First-principles data

GFN1-xTB (tight binding) run on InGaN2 in P-4m2 finished: cell volume = 59.33 Å³, number of formula units Z = 1
SevenNet-0 (machine-learned potential) run on Li6AsBi in Amm2 finished: cell volume = 302.1 Å³, number of atoms in the cell = 16, volume per atom = 18.88 Å³
r2SCAN meta-GGA run on BaAgSF in P4/nmm finished: cell volume (Z = 2) = 168.8 Å³, volume per atom = 21.10 Å³
DFT-LDA run on AgBi2Te4 in R-3m finished: cell volume (hexagonal axes) = 615.3 Å³, number of formula units Z = 3, volume per atom = 29.30 Å³
r2SCAN+U run on Cu2SnF8 in C2/m finished: cell volume = 273.0 Å³, number of formula units Z = 2, volume per atom = 12.41 Å³
PET-OMAD-S+D3(BJ) (machine-learned potential) run on InAl4Sb4As in I-4 finished: cell volume = 554.2 Å³, number of atoms in the cell = 20
WC run on hcp aluminum finished: cell volume (2 atoms) = 32.55 Å³
mBEEF run on CdZrF6 in R-3 finished: cell volume (hexagonal axes, Z = 3) = 434.0 Å³
r2SCAN+rVV10 run on Ba2HgBr6 in P21/c finished: cell volume (Z = 2) = 592.2 Å³
r2SCAN+U run on Li2FeSnO4 in C2/c finished: cell volume = 327.0 Å³, number of atoms in the cell = 32, volume per atom = 10.22 Å³
r2SCAN meta-GGA run on NaLiI2 in Pmn21 finished: cell volume = 294.2 Å³, number of formula units Z = 2
r2SCAN meta-GGA run on Sr2F5 in Ibam finished: cell volume (28 atoms) = 391.7 Å³